Compound, Space group, Case, Theory, Remark, Result
Ga3Al2BAs6, P3m1, -0.8% biaxial strain in the (0001) plane, PBEsol, -, min. optical phonon freq. at Γ (imag. as negative) 39.92 cm-1
La2AgZn4Ge3, "P-4m2, #115", -, r2SCAN, "metallic, and in good metals electrons carry most of the heat", B/G 1.99; longitudinal speed of sound 4.37 km/s; sound velocity vT (shear mode) 2.40 km/s; Debye velocity 2.67 km/s; Debye temperature θD 294 K; minimum phonon thermal conductivity 0.70 W m-1 K-1
YAlF6, Fm-3m, on the lattice of YGaF6, r2SCAN, -, ⟨dNN⟩ 1.885 Å; mean distance d_avg of the 6 nearest atoms from the Al site 1.837 Å
ZnGa2SnO6, "P-3m1, #164", -, HSE06+D3(BJ), doubtful: it includes the strain energy of another functional's geometry, heat of formation -1.71 eV/atom
K2AgNbO4, I-4, -, r2SCAN, -, V/N 17.9 Å3/atom
TiCoIrGe, "I-4m2, #119", -, r2SCAN, -, bulk modulus B0 233 GPa
zirconium dioxide (ZrO2), "P4_2/nmc, #137", Ir atom occupying a Zr lattice site (IrZr), r2SCAN with HSE06 band edges, further charges may be stable, N_unpaired (q = +2) 3; N_unpaired (q = +1) 0.00; N_unpaired (q = 0) 1; N_unpaired (q = -1) 0.00; N_unpaired (q = -3) 0.00
TiCu on GaP(110), -, -, r2SCAN with HSE06 band edges, this method failed its lab check, electron injection barrier 1.22 eV; hole injection barrier 1.01 eV
amorphous BMgSiOx (B:Mg:Si = 57:31:12), -, -, r2SCAN+rVV10, a learned potential made the glass, specific heat capacity in the harmonic approximation at 100 K 0.317 J g⁻¹ K⁻¹; specific heat capacity in the harmonic approximation at 150 K 0.492 J g⁻¹ K⁻¹; specific heat capacity in the harmonic approximation at 200 K 0.642 J g⁻¹ K⁻¹; specific heat capacity in the harmonic approximation at 250 K 0.768 J g⁻¹ K⁻¹; specific heat capacity in the harmonic approximation at 300 K 0.874 J g⁻¹ K⁻¹; specific heat capacity in the harmonic approximation at 400 K 1.04 J g⁻¹ K⁻¹
Pd2Pt2Si, "Cmmm, #65", -, MVS, -, density of electronic states g(E) within roughly 0.2 eV on either side of the Fermi level 0.470 states/eV per atom
ScGeMoO6, "P4_2nm, #102", -, r2SCAN+U, -, square root of the c-axis mean-square displacement (MSD) of O at 298 K 0.065 Å; 298 K rms displacement ⟨u_⊥c²⟩^(1/2) of oxygen atoms 0.073 Å
Rb4Ga2S5, "P-1, #2", -, r2SCAN+rVV10, -, energy spacing of the two uppermost valence bands 0.04 eV
PrDyS3, "Pnma, #62", -, r2SCAN shifted to the HSE06 gap, -, refractive index in the long-wavelength limit 2.63; electronic contribution to the dielectric constant 6.91; optical constant n at 589 nm 2.84; static electronic birefringence 0.046; birefringence at 589 nm 0.041; direct absorption onset at α = 1 μm⁻¹ 2.34 eV
terbium (Tb), "P6_3/mmc, #194", (10-10) surface, r2SCAN+rVV10, -, surface energy 1.23 J/m²
YbPdF6, R-3, -, r2SCAN shifted to the HSE06 gap, -, calculated onset energy in excess of the band gap Eg 0.15 eV; direct absorption onset at α = 10 μm⁻¹ 2.64 eV; 589 nm absorption coefficient due to k-conserving transitions 0.00 per μm; ideal PCE at 0.5 μm absorber thickness (direct transitions only) 10.2 %
spinel Sn3N4, Fd-3m, "N on Sn's site, site 8a at 0.12 0.12 0.12, in equilibrium with the phases into which the crystal would decompose", r2SCAN with HSE06 band edges, further charges may be stable, "formation energy (charge +1, Fermi level at VBM) 4.27 eV; formation energy (charge 0, Fermi level at VBM) 5.90 eV; formation energy (charge -1, Fermi level at VBM) 8.01 eV"
Zr2Zn3Al3, "Pmmm, #47", -, r2SCAN, -, elastic stiffness constant C44 87.6 GPa; elastic stiffness constant C55 88.2 GPa; elastic stiffness constant C66 91.4 GPa
CeNp5S6, C2/m, -, r2SCAN, -, crystal binding energy relative to isolated atoms 5.73 eV/atom; mass per unit volume 9.21 g/cm3; E_form (SOC) -2.029 eV/atom
AlTi3N4, "Pm-3m, #221", -, r2SCAN, -, plasma frequency ωp 6.62 eV; r.m.s. Fermi speed 6.52 ×10⁵ m/s; product of resistivity and mean free path 7.59 ×10⁻¹⁶ Ω m²
Ba2La2Sb2O, "I4/mmm, #139", -, r2SCAN+rVV10, -, reflectance at 450 nm 34 %; reflectance at 550 nm 35 %; reflectance at 633 nm 27 %; reflectance at 650 nm 26 %
BaCa2CoF8, P2/m, -, r2SCAN+U, -, V/N 14.2 Å3/atom
AgCrZrS4, Cm, -, r2SCAN shifted to the HSE06 gap, -, calculated onset energy in excess of the band gap Eg 0.12 eV; direct absorption onset at α = 10 μm⁻¹ 2.22 eV; 589 nm absorption coefficient due to k-conserving transitions 8.7 per μm; ideal PCE at 0.5 μm absorber thickness (direct transitions only) 26.3 %
Mg2ZnTe3, "Cc, #9", "Mg on the Zn site (MgZn), growth conditions giving the lowest defect formation energy", r2SCAN+rVV10 with HSE06 band edges, -, "formation energy (charge 0, Fermi level at VBM) -0.03 eV"
NaFeO2, Pna21, at 600 K, r2SCAN+U, -, lattice thermal conductivity along the a axis 3.4 W m-1 K-1; b-direction phonon thermal conductivity kph 4.1 W m-1 K-1; κL along c 4.1 W m-1 K-1